Computed values

Crystal	Space group	Case	measured	Functional	Result
CsNa₂Ge₁₇	Fd3̄m, #227	-	-	r2SCAN meta-GGA	mean atomic volume 23.6 Å³/atom
Sb₂Te₃	Pnma, #62	nonmagnetic calculation	Sb2Te3 (R-3m): formation enthalpy = -13.9 kcal/mol (298 K, EMF)	r2SCAN+rVV10	heat of formation -0.10 eV atom⁻¹
Mg₂Al₂S₅	P3̄m1, #164	-	-	r2SCAN meta-GGA	net spin moment 0.00 μB per atom
CaLaPd2As2	P-3m1	-	-	PET-OMat-S (machine-learned potential)	lowest q = 0 optical phonon frequency ν_opt (minus sign if imaginary) 64.64 1/cm